DFT results

| compound | symmetry | functional | remark | Pugh's ductility index (B/G) | speed of longitudinal sound waves [km/s] | transverse acoustic velocity [km/s] | mean acoustic wave velocity [km/s] | Debye temperature θD [K] | minimum lattice thermal conductivity [W/m-K] |
|---|---|---|---|---|---|---|---|---|---|
| Gd4RhCd | #216 | DFT (r2SCAN) | metallic, and in good metals electrons carry most of the heat | 2.10 | 3.30 | 1.78 | 1.99 | 197 | 0.43 |